According to DFT (r2SCAN), MnFe3N4 (space group P-43m, cubic) has a volume of the conventional unit cell (8 atoms) of 86.96 Å³. At the r2SCAN+rVV10 level, Ac2AsO4(N3) (space group P-1, triclinic) shows a conventional cell volume (20 atoms) of 369.6 Å³. At the DFT-PBE level, Au2CrO4 (space group I41/a) shows a volume of the unit cell (Z = 4) of 1884 Å³. According to SevenNet-l3i5 (machine-learned potential), ZrNi6P4 (space group P-6m2) has a conventional cell volume (Z = 1) of 132.4 Å³.